First-principles data

| Formula | Space group | Theory | Result |
|---|---|---|---|
| HfRu₃Ga₂ | #164 | r²SCAN | lightness in the CIE L*a*b* color space 73; CIELAB a* 3; b* -2; chroma C* 4 |
| Sc3MgIn | Cmcm | r2SCAN+rVV10 | volume 22.8 Å³/atom |